We ran optB88-vdW on Ag2ZnBr4 [I-4] and found that its unit-cell volume (14 atoms) is 410.4 Å³.

We ran r²SCAN on TiAlLaBaO6 [#131] and found that its conventional cell volume is 236.0 Å³ and its number of atoms in the cell is 20.